DFT results

r²SCAN run on Ti2TcCu [Fm-3m, cubic] finished: shear modulus = 59 GPa, Young's modulus = 160 GPa
r²SCAN run on Pd3AgSn8 [Pm-3m, cubic] finished: shear modulus = 16 GPa, Young's modulus = 46 GPa
r²SCAN run on NbCo [Pm-3m, cubic] finished: shear modulus = 83 GPa, Young's modulus = 219 GPa
r2SCAN+rVV10 run on RbNaCu2O4 [P-1] finished: shear modulus = 22 GPa, Young's modulus = 58 GPa
r2SCAN+rVV10 run on RbAuSe2 [P4/mbm, tetragonal] finished: shear modulus = 14 GPa, Young's modulus = 36 GPa
r²SCAN run on CsAsF6 [F-43m, cubic] finished: shear modulus = 1 GPa, Young's modulus = 3 GPa
r²SCAN run on ErAlN2 [R-3m, rhombohedral] finished: shear modulus = 112.1 GPa, Young's modulus = 286 GPa
r²SCAN run on Cr2MnSi6 [Fmmm, orthorhombic] finished: shear modulus = 129.8 GPa, Young's modulus = 322 GPa
r²SCAN run on KLaHf2S6 [C2/m] finished: shear modulus = 15 GPa, Young's modulus = 38 GPa
r²SCAN run on WC-type CrC finished: shear modulus = 256 GPa, Young's modulus = 622 GPa
r²SCAN run on BaCdGeS4 [I-4, tetragonal] finished: shear modulus = 17 GPa, Young's modulus = 44 GPa
r²SCAN run on CaNb2N2 [P63/mmc, hexagonal] finished: shear modulus = 128 GPa, Young's modulus = 316 GPa
r²SCAN run on GdAu2Sn [Fm-3m, cubic] finished: shear modulus = 17 GPa, Young's modulus = 48 GPa
r²SCAN run on Ru2MnSn [Fm-3m, cubic] finished: shear modulus = 109 GPa, Young's modulus = 277 GPa
GGA-PBE run on TmMg3 [P63/mmc, hexagonal] finished: shear modulus = 12 GPa, Young's modulus = 33 GPa
r²SCAN run on SrIr2SiAs [P4/nmm, tetragonal] finished: shear modulus = 71 GPa, Young's modulus = 170 GPa
r²SCAN run on TaNiB2 [Pnma, orthorhombic] finished: shear modulus = 197.1 GPa, Young's modulus = 486 GPa
r2SCAN+U run on Al3Cr5O12 [R3, rhombohedral] finished: shear modulus = 137 GPa, Young's modulus = 345 GPa
GGA-PBE run on DyAu8In [P4/m, tetragonal] finished: shear modulus = 18.4 GPa, Young's modulus = 52 GPa
r2SCAN+rVV10 run on AcThPSe3 [P21/m, monoclinic] finished: shear modulus = 43 GPa, Young's modulus = 108 GPa
r²SCAN run on MgFeNi2B2 [P62, hexagonal], spin polarisation off finished: shear modulus = 76 GPa, Young's modulus = 204 GPa
GGA-PBE run on NiRhAs [P4/nmm, tetragonal] finished: shear modulus = 63 GPa, Young's modulus = 171 GPa
r²SCAN run on NiGa2 [Fm-3m], no spin finished: shear modulus = 43 GPa, Young's modulus = 115 GPa
r²SCAN run on FeNiPt2 [P4/mmm] finished: shear modulus = 104 GPa, Young's modulus = 272 GPa